Simulation summary

crystal	space group	functional	result
scheelite-type thulium vanadate	-	r²SCAN	volume of the conventional unit cell (24 atoms) 271.9 Å³
CeNiBi	F4̄3m, #216	PET-OMat-S (machine-learned potential)	cell volume V 287.9 Å³; number of atoms in the cell 12
CaCdO₂	R3̄m, #166	r2SCANh	unit cell volume (hexagonal axes) 158.9 Å³; number of formula units Z 3
Ga₅Al₂P₃Sb₄	R3m, #160	MACE-MPA-0 (machine-learned potential)	cell volume V (hexagonal axes) 1079 Å³; number of atoms in the cell 42